Simulation summary

Q: What does r2SCAN+U give for PdSO4 in C2/c?
A: The magnetic moment is 0.00 μB/formula unit.

Task: estimate the WC result for tetragonal PbCdNiFe in P4mm (remark: another spin order may be lower).
Answer: magnetic moment 2.60 μB/formula unit

Task: estimate the r²SCAN result for tetragonal SnFeCu2Se4 in I-42m (remark: not the ground state).
Answer: magnetic moment 3.86 μB/formula unit

Q: What does vdW-DF-cx give for PdS6Br2 in P21/c?
A: The magnetic moment is 0.00 μB/formula unit.